Calculated properties

Crystal & Symmetry & Functional & Result \\
\hline
tetragonal calcium stannate & I4/mcm, tetragonal & r2SCAN & hole mass (in the ab plane) 3.4 m_e; hole mass (along c) 2.5 m_e \\
monoclinic AlK3Se3 & P21/c, monoclinic & r²SCAN+rVV10 & hole mass (at 17° from c) 2.2 m_e; hole mass (along b) 2.9 m_e; hole mass (at 17° from the normal to the bc plane) 9.9 m_e \\
Sr2ZnCoO2S2 & P3m1 & r2SCAN & hole mass (in the ab plane) 4.1 m_e \\
Ag2SiTe2Se & Cmc21 & r²SCAN+rVV10 & hole mass (along a) 0.36 m_e; hole mass (along c) 0.98 m_e; hole mass (along b) 1.5 m_e \\
monoclinic CoC6O2N6H8 & C2/m, monoclinic & r²SCAN+rVV10 & hole mass (along b) 1.1 m_e; hole mass (at 3° from the normal to the ab plane) 8.0 m_e; hole mass (at 3° from a) 23 m_e \\
trigonal Cl6HfHg3Se2 & P-3m1, trigonal & r²SCAN+rVV10 & hole mass (in the ab plane) 1.8 m_e; hole mass (along c) 1.6 m_e \\
rhombohedral Fr2HfO12Te3 & R-3m, rhombohedral & r2SCAN & hole mass (in the ab plane) 5.9 m_e; hole mass (along c) 1.4 m_e \\
monoclinic Ca2EuO6Ru & Pc, monoclinic & r2SCAN & hole mass (at 17° from the normal to the ab plane) 5.6 m_e; hole mass (at 17° from a) 6.1 m_e; hole mass (along b) 26 m_e \\